DFT results

crystal  space group  theory  energy of formation [eV/atom]
AgLaRu2Ge2  P4mm  DFT-HSE06  -0.56
Mg-Co-Ni compound Mg<sub>2</sub>CoNi<sub>3</sub>  P6<sub>3</sub>/mmc  DFT-r2SCAN  -0.12
ordered Hf<sub>0.5</sub>Ti<sub>0.5</sub>GeO<sub>4</sub>  Cmm2  DFT-r2SCAN  -2.61
C<sub>16</sub>H<sub>20</sub>N<sub>2</sub>O  C2  r2SCAN+rVV10  -0.13
TlInSeBr<sub>6</sub>  I-4  DFT (LDA)  -0.71
Sc-Ru-Al compound ScRuAl<sub>2</sub>  P2<sub>1</sub>/m  DFT-r2SCAN  -0.63
In6GaP7  R3  DFT (LDA)  -0.24
Sc-Zr-Co compound ScZr<sub>2</sub>Co<sub>3</sub>  P4/mmm  DFT-r2SCAN  -0.33